Simulation summary

| Formula | Symmetry | Method | Depth of the monolayer conduction band minimum below the vacuum level [eV] | Layer thickness between outermost atomic planes [angstrom] | Interlayer spacing in the crystal [angstrom] | Shortest interlayer contact distance d_min [angstrom] |
|---|---|---|---|---|---|---|
| SbS2 | C2/m, #12 | r²SCAN+rVV10 | 3.86 | 2.91 | 4.80 | 3.37 |
| MgSnF4 | C2 | r²SCAN+rVV10 | 1.33 | 4.80 | 6.20 | 2.59 |
| U2O3Br4 | C2/m, #12 | r²SCAN+rVV10 | 5.78 | 6.74 | 8.25 | 3.80 |